First-principles data

At the a hydrogen-like model (on r2SCAN+rVV10's band mass) level, a substitutional P impurity at the Te site in SnGeTe₂ in Pm (remark: a hydrogen-like estimate) shows a min(ET − EV, EC − ET) for the deepest defect level of 0.00 eV and a P acceptor level above the valence band maximum of 0.00 eV. According to r2SCAN meta-GGA, Dy₃CuGeS₇ in P6₃ has a ratio of bulk to shear moduli (K/G) of 2.03, a longitudinal acoustic velocity of 4.42 km s⁻¹, a transverse sound velocity of 2.41 km s⁻¹, a vm of 2.69 km s⁻¹, a Debye temperature of 293 K and an amorphous limit of the lattice thermal conductivity of 0.69 W/m·K.